* sinoite (Si$_{2}$ON$_{2}$), manganese on the silicon site (Mn$_{\mathrm{Si}}$): r2SCAN with HSE06 band edges (remark: further charges may be stable) zero-phonon line (ZPL) for electron capture at q = 0 3.94 eV, d$_{FC}$ (electron capture, initial charge state 0) 0.92 eV, average phonon energy for electron capture in charge state 0 104 meV, Huang–Rhys factor S (lower bound, electron capture, q = 0) 8.9, classical electron capture barrier ΔE$_{b}$ (initial charge 0) 2.47 eV, PL band maximum ħω_max for radiative capture of a CBM electron in charge state 0 3.02 eV